Computed values

At the DFT-r2SCAN level, YHfZrPt2AuSb4 (space group I212121) shows a calculated EP at the smallest direct gap of 0.57 eV.